r2SCAN with HSE06 band edges gives Ga replacing Mg in MgO (growth conditions most conducive to defect formation) (remark: further charges may be stable) a formation energy for EF in the middle of the band gap of 0.24 eV.
HSE06 gives monoclinic In3Na2TiO6 (No. 12) a calculated bandgap energy of 0.33 eV.
HSE06 predicts that a C interstitial defect in a-Zr18.18Al18.18O63.64 (remark: this method failed its lab check; a learned potential made the glass; often metastable) has a standard deviation over sites of the +1/-1 transition level above the valence band edge of 0.22 eV.
PBEsol gives monoclinic Au3In2Bi2 (No. 12) an a-axis lattice constant of 13.96 angstrom, a b of 4.243 angstrom, a c of 5.734 angstrom, a theoretical density of 12.11 g/cm³, an avg. NN distance rNN of 2.813 angstrom and a cell angle beta (conventional cell) of 90.30 degrees.
PET-OMat-S (machine-learned potential) predicts that orthorhombic Na2SnI3Cl (No. 38) has an aggregate shear-wave velocity VS of 1.330 km s⁻¹ and a Debye temperature from elastic constants of 131.5 K.
PBEsol gives tetragonal NbRuMo2 (No. 123) a C13 of 214.8 GPa, a C33 of 362.1 GPa, a C44 of 97.14 GPa, a VRH Poisson's ratio of 0.343, an aggregate compressional wave velocity VP of 6.103 km s⁻¹ and an aggregate shear-wave velocity VS of 2.987 km s⁻¹.
r²SCAN gives Sc2NbPd9 (P4/mmm) a plasma energy of 3.21 eV, a Fermi-surface rms average of vF of 6.28 ×10⁵ m/s, a ρλ of 32.1 ×10⁻¹⁶ Ω m², a smallest principal plasma frequency of 2.95 eV, an ωp,max of 3.33 eV and a ρ0λ along the best axis of 29.9 ×10⁻¹⁶ Ω m².
HSE06 gives a disordered solid solution of ZnSn0.125Si0.875P2 (No. 122) a separation between the VBM and the conduction-band edge close to wave vector (0.07, 0, 1) of 2.04 eV.
r²SCAN gives MgZn2P2 (P-3m1) a highest infrared-active longitudinal optical mode frequency of 344 cm^-1.
r²SCAN gives rhombohedral ZnMn3Cr8S16 (No. 160) (temperature: 300 K) a median mean free path (MFP) of heat-conducting phonons of 150 nm, a median vg of heat-carrying phonons of 3.1 km s⁻¹ and a median heat-carrier lifetime of 37 ps.
r2SCAN+rVV10 gives Au2O(SeO3)2 (Pba2) (at 300 K) a median mean free path (MFP) of heat-conducting phonons of 27 nm, a median vg of heat-carrying phonons of 1.7 km s⁻¹ and a median heat-carrier lifetime of 14 ps.
r²SCAN gives rhombohedral CaPd6Al12 (No. 166) a Vzz at the Ca nucleus of -1.81 ×10²¹ V/m², a (Vxx − Vyy)/Vzz at the Ca site of 0.00, a magnitude of e²qQ/h at the Ca site of 1.78 MHz, a maximum calcium nuclear quadrupole resonance (NQR) frequency of 0.382 MHz, a Vzz at the Pd nucleus of -2.14 ×10²¹ V/m² and a (Vxx − Vyy)/Vzz at the Pd site of 0.77.
r²SCAN gives monoclinic Ca2CoGe2 (No. 12) a Vzz at the Co nucleus of -5.21 ×10²¹ V/m², a (Vxx − Vyy)/Vzz at the Co site of 0.49, a magnitude of e²qQ/h at the Co site of 52.9 MHz and a maximum cobalt nuclear quadrupole resonance (NQR) frequency of 11.1 MHz.
r²SCAN gives orthorhombic HfFe6Ge6 (No. 71) an average Bader charge of Hf of 1.57 e, an average Bader charge of Fe of 0.15 e and an average Bader charge of Ge of -0.42 e.
r²SCAN predicts that tetragonal Ta3Pd2 (No. 139) has a L* of 76, a redness (a*) of 2, a CIE b* of -1 and a CIELAB chroma C* of 3.
HSE06 predicts that monoclinic K2LiBO3 (No. 5) has a calculated bandgap energy of 5.52 eV.